At the MACE-MPA-0+D3(BJ) (machine-learned potential) level, MgCdSe2 (space group P-4m2) shows a unit cell volume (4 atoms) of 109.7 Å³. According to PBEsol, V2LiNaO6 (space group C2/c) has a cell volume V of 538.8 Å³ and a number of formula units Z of 4. At the r2SCAN level, Li2Ge4O9 (space group Pca21) shows a unit cell volume (Z = 4) of 686.4 Å³ and a volume per atom of 11.44 Å³. According to r2SCAN, IrMo2B2 (space group P4/mbm) has a unit-cell volume of 112.4 Å³, a number of atoms in the cell of 10 and a volume per atom of 11.24 Å³. According to r²SCAN+rVV10, CuLi4NI2 (space group Immm) has a unit-cell volume of 313.3 Å³ and a number of formula units Z of 2. According to HSE06, rock-salt NaCl has a cell volume V of 180.7 Å³, a number of atoms in the cell of 8 and a volume per atom of 22.59 Å³. At the r2SCAN level, Be5Rh (space group F-43m) shows a unit-cell volume (24 atoms) of 208.8 Å³ and a volume per atom of 8.700 Å³. At the r2SCAN level, TaW (space group Pm-3m) shows a unit cell volume (Z = 1) of 33.70 Å³.